{"compound": "Ti3ZrS3Se5", "space_group": "Cm", "method": "r²SCAN+D3(BJ)", "shortest distance from S to its first shell of neighbours [Å]": 2.424, "longest distance from S to its first shell of neighbours [Å]": 2.517}